sodium copper actinium fluoride NaCu2AcF8 (space group I422, no. 97)
functional: hybrid DFT (HSE06)
calculated least direct gap: 5.58 eV
calculated band gap with spin-orbit coupling: 5.48 eV

V3O4F2 (space group P-1, no. 2)
functional: r2SCAN+U shifted to the HSE06 gap
refractive index at 589 nm (at 48° from b): 2.59
refractive index at 589 nm (at 39° from a): 2.92
refractive index at 589 nm (at 25° from c): 3.91